Within r²SCAN, Pd5In6 (Immm) is found to have an energy above hull of 22 meV/atom, a cohesive energy of 3.72 eV/atom, a states at Fermi level of 0.29 per eV per atom, an unenhanced Sommerfeld coefficient of 7.6 mJ/(mol K²) and a density of 9.93 g/cm³. ScMgIrPt (P4mm) was studied in r²SCAN, where its energy above hull equals 31 meV/atom, its cohesive energy equals 5.62 eV/atom, its states at Fermi level equals 0.20 per eV per atom, its unenhanced Sommerfeld coefficient equals 1.92 mJ/(mol K²), its density equals 11.81 g/cm³ and its formation energy with spin-orbit coupling equals -0.959 eV/atom. LiBaAgGeS4 (I-4) was studied in r²SCAN, where its isochoric heat capacity (50 K) equals 60.8 J/(mol K), its isochoric heat capacity (100 K) equals 113.6 J/(mol K), its isochoric heat capacity (200 K) equals 164.0 J/(mol K), its isochoric heat capacity (298 K) equals 181.6 J/(mol K), its isochoric heat capacity (600 K) equals 194.4 J/(mol K) and its isochoric heat capacity (1000 K) equals 197.6 J/(mol K). Within r²SCAN, tetragonal antiperovskite Cr3AsN is found to have an energy above hull of 137 meV/atom, a cohesive energy of 3.99 eV/atom, a states at Fermi level of 0.53 per eV per atom, an unenhanced Sommerfeld coefficient of 6.20 mJ/(mol K²) and a density of 6.83 g/cm³.